When orthorhombic BaLaCuTeSe$_2$ (Cmcm) is calculated with HSE06+SOC, the undoped thermopower at 900 K with ∇T along a is -190 μV K⁻¹, the undoped b-axis Seebeck coefficient at 900 K is -630 μV K⁻¹ and the Seebeck coefficient S$_c$ of the undoped material at 900 K is -63 μV K⁻¹.